Zr5CoSb3 (P6_3/mcm, hexagonal), Ir substitutional on Co (Ir_Co), 1 in 4 / PBEsol / substitutional energy: -0.51 eV
hexagonal SrMnO3(10-12) slab (P6_3/mmc, hexagonal), terminated by half a plane of O over Mn, from the bulk band edges / HSE06 / surface electron affinity χ: 3.45 eV
CsRbBi (R3m, rhombohedral) / r²SCAN+rVV10 / mean Cs Bader volume: 43.1 Å^3 / mean Rb Bader volume: 33.9 Å^3 / mean Bi Bader volume: 65.9 Å^3
C18H18O5 (C2) / r²SCAN+rVV10 / VB1–VB2 splitting: 0.00 eV
Cs3K2AuBi2 (R-3m, rhombohedral) / r²SCAN+rVV10 / ΔH_f: -0.57 eV atom⁻¹
La2MgPt4Si3 (P-4m2, tetragonal) / r2SCAN / bulk elastic modulus: 136 GPa
NaCl-type MgSe, electrons as charge carriers / HSE06 + spin-orbit coupling / peak relaxation-time-normalized power factor at room temperature: 7.0 ×10¹⁰ W/(m K² s) / peak relaxation-time-normalized power factor at 600 K: 19 ×10¹⁰ W/(m K² s) / peak relaxation-time-normalized power factor at 900 K: 35 ×10¹⁰ W/(m K² s)
Mg3Mn4O7 (Immm, orthorhombic) / r²SCAN+U shifted to the HSE06 gap / direct absorption edge (α = 1 μm⁻¹): 4.10 eV / theoretical optical absorption onset relative to E_g: 0.78 eV / direct absorption edge (α = 10 μm⁻¹): 4.93 eV / 589 nm absorption coefficient due to k-conserving transitions: 0.00 per μm / ideal PCE at 0.5 μm absorber thickness (direct transitions only): 0.1 %
Hf2Ru5GaSi2 (P4/mbm, tetragonal), 99Ru Mössbauer parameters / r2SCAN / mean isomer shift δ with respect to metallic ruthenium: -0.37 mm/s
Ca2IrH5 (I4mm, tetragonal) / PBEsol (remark: doubtful) / mean high-frequency relative permittivity: 7.181 / long-wavelength index of refraction (isotropic average): 2.680
FeIr4Zn2Sn (P4/mmm, tetragonal) / PBEsol / theoretical electronic band gap: 0.00 eV
Y3Ag2AuTe6 (P31m, trigonal) / HSE06 / ΔH_f: -1.08 eV atom⁻¹